Formula & Symmetry & Method & Result \\
\hline
neptunium selenide (NpSe$_{3}$) & P2$_{1}$/m & r2SCAN+rVV10 & hull distance 14 meV per atom; atomisation energy per atom 4.49 eV atom⁻¹; density of states at the Fermi energy 0.10 per eV per atom; band value of the electronic specific heat coefficient 0.96 mJ/(mol K²); mass density 7.26 g/cm3; DFT+SOC formation energy -1.224 eV atom⁻¹ \\
Y-Mg-Pd compound YMg$_{9}$Pd$_{2}$ & I4$_{1}$/amd & DFT-r2SCAN & hull distance 67 meV per atom; atomisation energy per atom 2.57 eV atom⁻¹; density of states at the Fermi energy 0.65 per eV per atom; band value of the electronic specific heat coefficient 18.4 mJ/(mol K²); mass density 3.42 g/cm3 \\
Ca-Sc-Cu compound CaScCu$_{2}$ & P4/mmm & DFT-r2SCAN & hull distance 50 meV per atom; atomisation energy per atom 3.62 eV atom⁻¹; density of states at the Fermi energy 0.78 per eV per atom; band value of the electronic specific heat coefficient 7.36 mJ/(mol K²); mass density 4.54 g/cm3 \\
Nb-Co-Ga compound Nb$_{2}$Co$_{3}$Ga & P6$_{3}$/mmc & DFT-r2SCAN & hull distance 55 meV per atom; atomisation energy per atom 5.20 eV atom⁻¹; density of states at the Fermi energy 0.70 per eV per atom; band value of the electronic specific heat coefficient 9.96 mJ/(mol K²); mass density 8.72 g/cm3 \\
titanium tantalum boride (Ti$_{2}$TaB) & Cmcm & DFT-r2SCAN & hull distance 90 meV per atom; atomisation energy per atom 6.25 eV atom⁻¹; density of states at the Fermi energy 0.83 per eV per atom; band value of the electronic specific heat coefficient 7.84 mJ/(mol K²); mass density 8.42 g/cm3; DFT+SOC formation energy -0.369 eV atom⁻¹ \\
(O₂)RuF₅ & No. 71 & r2SCAN+rVV10 & hull distance 67 meV per atom; atomisation energy per atom 3.51 eV atom⁻¹; density of states at the Fermi energy 0.34 per eV per atom; band value of the electronic specific heat coefficient 6.48 mJ/(mol K²); mass density 3.17 g/cm3 \\
Mn-Rh-Ga compound Mn$_{3}$Rh$_{4}$Ga & I4/mmm & DFT-r2SCAN & hull distance 2 meV per atom; atomisation energy per atom 4.83 eV atom⁻¹; density of states at the Fermi energy 0.63 per eV per atom; band value of the electronic specific heat coefficient 11.84 mJ/(mol K²); mass density 9.69 g/cm3 \\
Li-Ni-Pt compound LiNiPt$_{2}$ & Cmmm & DFT-r2SCAN & hull distance 22 meV per atom; atomisation energy per atom 4.79 eV atom⁻¹; density of states at the Fermi energy 0.55 per eV per atom; band value of the electronic specific heat coefficient 5.16 mJ/(mol K²); mass density 14.59 g/cm3; DFT+SOC formation energy -0.374 eV atom⁻¹ \\